Simulation summary

| Compound | Space group | System | Theory | Result |
|---|---|---|---|---|
| caesium platinide (Cs2Pt) | P6_3/mmc | - | HSE | magnetization M 0.00 μ_B/atom |
| Fe2VAl | I4/mmm | no spin | r²SCAN | cell volume per atom 11.3 Å3/atom |